{"compound": "Ti2Ni2SnSb", "space_group": "I-42d", "method": "r2SCAN", "distance to the convex hull [meV per atom]": 10, "cohesive energy Ec [eV per atom]": 4.66, "N(EF) [per eV per atom]": 0.59, "unrenormalised electronic heat capacity coefficient [mJ/(mol K²)]": 8.28, "theoretical density [g/cm³]": 7.32, "DFT+SOC formation energy [eV per atom]": -0.583}
{"compound": "NbCoRh", "space_group": "Ima2, No. 46", "method": "r2SCAN", "distance to the convex hull [meV per atom]": 60, "cohesive energy Ec [eV per atom]": 5.79, "N(EF) [per eV per atom]": 0.59, "unrenormalised electronic heat capacity coefficient [mJ/(mol K²)]": 4.17, "theoretical density [g/cm³]": 10.01}
{"compound": "Ti2Pd6Au", "space_group": "C2/m, No. 12", "method": "r2SCAN", "distance to the convex hull [meV per atom]": 56, "cohesive energy Ec [eV per atom]": 4.69, "N(EF) [per eV per atom]": 0.75, "unrenormalised electronic heat capacity coefficient [mJ/(mol K²)]": 15.84, "theoretical density [g/cm³]": 11.34, "DFT+SOC formation energy [eV per atom]": -0.539}
{"compound": "SrY2Zn3", "space_group": "P4/mmm, No. 123", "method": "r2SCAN", "distance to the convex hull [meV per atom]": 46, "cohesive energy Ec [eV per atom]": 2.72, "N(EF) [per eV per atom]": 0.69, "unrenormalised electronic heat capacity coefficient [mJ/(mol K²)]": 9.78, "theoretical density [g/cm³]": 5.20}
{"compound": "YRuGa2", "space_group": "P21/m, No. 11", "method": "r2SCAN", "distance to the convex hull [meV per atom]": 18, "cohesive energy Ec [eV per atom]": 4.65, "N(EF) [per eV per atom]": 0.48, "unrenormalised electronic heat capacity coefficient [mJ/(mol K²)]": 4.52, "theoretical density [g/cm³]": 7.59}
{"compound": "LaZnF5", "space_group": "C2/c, No. 15", "method": "r2SCAN", "constant-volume heat capacity at 50 K [J/(mol K)]": 42.0, "constant-volume heat capacity at 100 K [J/(mol K)]": 90.3, "constant-volume heat capacity at 200 K [J/(mol K)]": 137.9, "constant-volume heat capacity at 298 K [J/(mol K)]": 155.4, "constant-volume heat capacity at 600 K [J/(mol K)]": 169.4, "constant-volume heat capacity at 1000 K [J/(mol K)]": 172.9}
{"compound": "URh2Si2", "space_group": "I4/mmm, No. 139", "method": "r2SCAN", "distance to the convex hull [meV per atom]": 0.0, "cohesive energy Ec [eV per atom]": 6.11, "N(EF) [per eV per atom]": 0.57, "unrenormalised electronic heat capacity coefficient [mJ/(mol K²)]": 6.70, "theoretical density [g/cm³]": 10.11, "DFT+SOC formation energy [eV per atom]": -0.984}
{"compound": "GdPd2In", "space_group": "Fm-3m, No. 225", "system": "-1% biaxial strain in the (001) plane", "method": "PBEsol+DMFT", "electronic specific heat coefficient Cel/T [mJ/(mol K²)]": 5.416}
{"compound": "Co2Rh5Pt2", "space_group": "C2/m", "method": "r2SCAN", "distance to the convex hull [meV per atom]": 37, "cohesive energy Ec [eV per atom]": 5.36, "N(EF) [per eV per atom]": 1.01, "unrenormalised electronic heat capacity coefficient [mJ/(mol K²)]": 21.42, "theoretical density [g/cm³]": 13.78, "DFT+SOC formation energy [eV per atom]": -0.023}
{"compound": "Ba5Pt2In", "space_group": "Immm", "method": "r2SCAN", "distance to the convex hull [meV per atom]": 80, "cohesive energy Ec [eV per atom]": 3.60, "N(EF) [per eV per atom]": 0.87, "unrenormalised electronic heat capacity coefficient [mJ/(mol K²)]": 16.32, "theoretical density [g/cm³]": 6.28, "DFT+SOC formation energy [eV per atom]": -0.573}
{"compound": "ZrIr", "space_group": "Cmcm, No. 63", "method": "r2SCAN", "constant-volume heat capacity at 50 K [J/(mol K)]": 18.0, "constant-volume heat capacity at 100 K [J/(mol K)]": 35.6, "constant-volume heat capacity at 200 K [J/(mol K)]": 45.4, "constant-volume heat capacity at 298 K [J/(mol K)]": 47.8, "constant-volume heat capacity at 600 K [J/(mol K)]": 49.4, "constant-volume heat capacity at 1000 K [J/(mol K)]": 49.6}
{"compound": "amorphous Fe–Co–Nb (51 at.% Fe, 36 at.% Co and 13 at.% Nb)", "method": "r2SCAN", "remark": "a learned potential made the glass; some cells are partly ordered", "vibrational entropy at 300 K [k_B per atom]": 3.66, "zero-point energy [meV per atom]": 35.5}
{"compound": "Mn5Rh6Ga", "space_group": "Immm, No. 71", "method": "r2SCAN", "distance to the convex hull [meV per atom]": 0.0, "cohesive energy Ec [eV per atom]": 4.81, "N(EF) [per eV per atom]": 0.47, "unrenormalised electronic heat capacity coefficient [mJ/(mol K²)]": 13.3, "theoretical density [g/cm³]": 9.58}
{"compound": "Ni2CuGa3", "space_group": "P-3m1", "method": "PBEsol+DMFT", "electronic specific heat coefficient Cel/T [mJ/(mol K²)]": 4.692}
{"compound": "ordered RhGa0.5Al0.5", "space_group": "Pmma, No. 51", "method": "r2SCAN", "distance to the convex hull [meV per atom]": 0.0, "cohesive energy Ec [eV per atom]": 5.27, "N(EF) [per eV per atom]": 0.27, "unrenormalised electronic heat capacity coefficient [mJ/(mol K²)]": 1.24, "theoretical density [g/cm³]": 9.40}
{"compound": "Sc2Zr4C3S3", "space_group": "C2/c, No. 15", "method": "r2SCAN", "distance to the convex hull [meV per atom]": 17, "cohesive energy Ec [eV per atom]": 6.76, "N(EF) [per eV per atom]": 0.37, "unrenormalised electronic heat capacity coefficient [mJ/(mol K²)]": 10.6, "theoretical density [g/cm³]": 5.27}
{"compound": "N-phase NaNbO3", "method": "r2SCAN", "phonon entropy at 50 K [J/(mol K)]": 5.0, "phonon entropy at 100 K [J/(mol K)]": 23.5, "phonon entropy at 200 K [J/(mol K)]": 67.0, "phonon entropy at 298 K [J/(mol K)]": 102.5, "phonon entropy at 600 K [J/(mol K)]": 178.5, "phonon entropy at 1000 K [J/(mol K)]": 239.5, "expt.": "NaNbO3 (rhombic, Pbcm): standard entropy 117 J/(mol K) (298 K)"}
{"compound": "TaCr5", "space_group": "Cmmm, No. 65", "method": "PBEsol+DMFT", "electronic specific heat coefficient Cel/T [mJ/(mol K²)]": 10.044}
{"compound": "HfCrN", "space_group": "P4/nmm", "system": "+1% uniaxial strain along [001]", "method": "PBEsol+DMFT", "electronic specific heat coefficient Cel/T [mJ/(mol K²)]": 4.956}
{"compound": "Y12Ni6Pb", "space_group": "Im-3, No. 204", "method": "r2SCAN", "distance to the convex hull [meV per atom]": 0.0, "cohesive energy Ec [eV per atom]": 4.59, "N(EF) [per eV per atom]": 0.85, "unrenormalised electronic heat capacity coefficient [mJ/(mol K²)]": 38.0, "theoretical density [g/cm³]": 5.82, "DFT+SOC formation energy [eV per atom]": -0.367}
{"compound": "VRu", "system": "slab model of the (110) surface, about 8 Å thick, with Mn for the outermost Ru", "method": "PBEsol+DMFT", "electronic specific heat coefficient Cel/T [mJ/(mol K²)]": 6.388}
{"compound": "amorphous In78Ga22 oxide", "method": "r²SCAN+rVV10", "remark": "a learned potential made the glass", "vibrational entropy at 300 K [k_B per atom]": 2.63, "zero-point energy [meV per atom]": 62.0}
{"compound": "IrPtGa4", "space_group": "I41/amd, No. 141", "method": "r2SCAN", "distance to the convex hull [meV per atom]": 35, "cohesive energy Ec [eV per atom]": 4.56, "N(EF) [per eV per atom]": 0.43, "unrenormalised electronic heat capacity coefficient [mJ/(mol K²)]": 6.12, "theoretical density [g/cm³]": 10.72, "DFT+SOC formation energy [eV per atom]": -0.514}
{"compound": "CoGeO3", "space_group": "C2/c", "method": "r²SCAN+U", "constant-volume heat capacity at 50 K [J/(mol K)]": 11.5, "constant-volume heat capacity at 100 K [J/(mol K)]": 36.5, "constant-volume heat capacity at 200 K [J/(mol K)]": 72.5, "constant-volume heat capacity at 298 K [J/(mol K)]": 92.0, "constant-volume heat capacity at 600 K [J/(mol K)]": 114.0, "constant-volume heat capacity at 1000 K [J/(mol K)]": 120.5}
{"compound": "TiPt2Al", "space_group": "Fm-3m, No. 225", "method": "PBEsol+DMFT", "electronic specific heat coefficient Cel/T [mJ/(mol K²)]": 8.100}
{"compound": "Y2(CN2)3", "space_group": "C2/m", "method": "r2SCAN", "phonon entropy at 50 K [J/(mol K)]": 9, "phonon entropy at 100 K [J/(mol K)]": 41, "phonon entropy at 200 K [J/(mol K)]": 117, "phonon entropy at 298 K [J/(mol K)]": 180, "phonon entropy at 600 K [J/(mol K)]": 322, "phonon entropy at 1000 K [J/(mol K)]": 444}
{"compound": "Mg5In2Sn", "space_group": "I4/mmm", "method": "r2SCAN", "distance to the convex hull [meV per atom]": 55, "cohesive energy Ec [eV per atom]": 2.20, "N(EF) [per eV per atom]": 0.38, "unrenormalised electronic heat capacity coefficient [mJ/(mol K²)]": 7.28, "theoretical density [g/cm³]": 4.34, "DFT+SOC formation energy [eV per atom]": -0.126}
{"compound": "V2MoRu3", "space_group": "P4/mmm, No. 123", "method": "r2SCAN", "distance to the convex hull [meV per atom]": 77, "cohesive energy Ec [eV per atom]": 5.82, "N(EF) [per eV per atom]": 0.86, "unrenormalised electronic heat capacity coefficient [mJ/(mol K²)]": 12.24, "theoretical density [g/cm³]": 10.03}
{"compound": "CoPtCuAl5", "space_group": "P4mm, No. 99", "method": "PBEsol+DMFT", "electronic specific heat coefficient Cel/T [mJ/(mol K²)]": 14.792}
{"compound": "amorphous Si–C–O (68 at.% Si, 22 at.% C and 10 at.% O, density 2.239 g/cm³)", "method": "r²SCAN+rVV10", "remark": "a learned potential made the glass", "vibrational entropy at 300 K [k_B per atom]": 1.94, "zero-point energy [meV per atom]": 78.5}
{"compound": "La8AgZn2", "space_group": "C2/m, No. 12", "method": "r2SCAN", "distance to the convex hull [meV per atom]": 19, "cohesive energy Ec [eV per atom]": 3.55, "N(EF) [per eV per atom]": 0.87, "unrenormalised electronic heat capacity coefficient [mJ/(mol K²)]": 22.7, "theoretical density [g/cm³]": 6.47}
{"compound": "Ti7Te", "space_group": "Fm-3m, No. 225", "system": "on the lattice of Zr7Te", "method": "PBEsol+DMFT", "electronic specific heat coefficient Cel/T [mJ/(mol K²)]": 57.464}